DFT results

| Crystal | Space group | Functional | Result |
|---|---|---|---|
| monoclinic Co2NbTa | P21/m | r2SCAN | absolute value of the spin moment μS at the Co site (SOC included) 0.89 μ_B |
| tetragonal RhU2C2 | I4/mmm | r2SCAN | absolute value of the spin moment μS at the U site (SOC included) 1.01 μ_B; absolute value of the spin moment μS at the Rh site (SOC included) 0.19 μ_B; net spin magnetisation including spin-orbit coupling 2.41 μB per formula unit |
| orthorhombic IrNiVTa | Pmmm | r2SCAN | absolute value of the spin moment μS at the V site (SOC included) 0.96 μ_B |
| tetragonal Pt6IrFe | I4/mmm | r2SCAN | absolute value of the spin moment μS at the Fe site (SOC included) 3.51 μ_B |
| tetragonal AcKRb2F8 | I-4m2 | r2SCAN | absolute value of the spin moment μS at the F site (SOC included) 0.26 μ_B; net spin magnetisation including spin-orbit coupling 2.00 μB per formula unit |
| cubic PuURa2O6 | Fm-3m | r2SCAN+U | absolute value of the spin moment μS at the U site (SOC included) 0.88 μ_B; absolute value of the spin moment μS at the Pu site (SOC included) 4.14 μ_B |
| tetragonal Am2MnBaS5 | I4/mcm | r2SCAN | absolute value of the spin moment μS at the Mn site (SOC included) 3.84 μ_B; absolute value of the spin moment μS at the Am site (SOC included) 5.78 μ_B; net spin magnetisation including spin-orbit coupling 16.68 μB per formula unit |
| orthorhombic NiYb | Pnma | r2SCAN | absolute value of the spin moment μS at the Yb site (SOC included) 0.17 μ_B |
| monoclinic BiCrO3 (bismuth chromite) | P21/c | r2SCAN+U | absolute value of the spin moment μS at the Cr site (SOC included) 2.36 μ_B |
| trigonal Gd2SbI2 | P-3m1 | r2SCAN+rVV10 | absolute value of the spin moment μS at the Gd site (SOC included) 7.08 μ_B |
| monoclinic SnCr5Se8 | Cm | r2SCAN | absolute value of the spin moment μS at the Se site (SOC included) 0.12 μ_B; net spin magnetisation including spin-orbit coupling 16.00 μB per formula unit |
| tetragonal InTi2HfN | P4/mmm | r2SCAN | absolute value of the spin moment μS at the Ti site (SOC included) 0.39 μ_B |
| monoclinic AmBi3S6 | P21/m | r2SCAN+rVV10 | absolute value of the spin moment μS at the Am site (SOC included) 5.68 μ_B; net spin magnetisation including spin-orbit coupling 5.83 μB per formula unit |
| orthorhombic Sn2MnBiSe5 | Cmc21 | r2SCAN+rVV10 | absolute value of the spin moment μS at the Mn site (SOC included) 3.90 μ_B; net spin magnetisation including spin-orbit coupling 4.05 μB per formula unit |
| tetragonal Cm2PoO2 | I4/mmm | r2SCAN | Cm-site μ_spin magnitude (incl. SO coupling) 6.18 μ_B |
| tetragonal Ir2NiCo | I-4m2 | r2SCAN | absolute value of the spin moment μS at the Co site (SOC included) 1.88 μ_B; absolute value of the spin moment μS at the Ir site (SOC included) 0.09 μ_B |
| HfMn10Si2 | Cmcm | r2SCAN | absolute value of the spin moment μS at the Hf site (SOC included) 0.36 μ_B; net spin magnetisation including spin-orbit coupling 4.20 μB per formula unit |
| monoclinic Am2BN2I | P21/m | r2SCAN | absolute value of the spin moment μS at the Am site (SOC included) 5.89 μ_B |
| WCo2Ni | P4/mmm | r2SCAN | absolute value of the spin moment μS at the Co site (SOC included) 0.89 μ_B |
| monoclinic ReRb2O2F4 | C2/m | r2SCAN | absolute value of the spin moment μS at the Re site (SOC included) 0.42 μ_B |
| tetragonal Sn2Ti6O | I4/mmm | r2SCAN | absolute value of the spin moment μS at the Ti site (SOC included) 0.49 μ_B |
| monoclinic K2ReBr6 (potassium hexabromorhenate) | C2/m | r2SCAN+rVV10 | absolute value of the spin moment μS at the Re site (SOC included) 1.92 μ_B |
| orthorhombic TiFeTe2 | Pmna | r2SCAN+rVV10 | absolute value of the spin moment μS at the Fe site (SOC included) 2.76 μ_B; absolute value of the spin moment μS at the Ti site (SOC included) 0.85 μ_B |
| V6PtSn | Pm-3 | r2SCAN | absolute value of the spin moment μS at the V site (SOC included) 0.87 μ_B |